Simulation summary

tetragonal beryllium tin antimonide (BeSnSb2) (I-42d) (element: Sn) was studied in r²SCAN+rVV10, where its range of ¹¹⁹Sn Mössbauer isomer shifts across sites equals 0.00 mm/s and its quadrupolar splitting (QS) of tin-119 equals 0.08 mm/s.